First-principles data

At the PBEsol+D3(BJ)-ATM level, CsRbTe (P4/nmm) (-1.5% equibiaxial strain in (001)) shows a lowest optical phonon frequency at Γ (imaginary shown as negative) of 39.57 cm⁻¹, a mean electronic dielectric constant ε∞ of 3.696, an isotropically averaged refractive index n(λ → ∞) of 1.922 and a refractive index difference ne − no of 0.013.